DFT results

crystal & space group & functional & electronic specific heat coefficient [mJ/(mol K²)] \\
\hline
Y₃CoAl₃Si₂ & P6̄2m & PBEsol+DMFT & 7.227 \\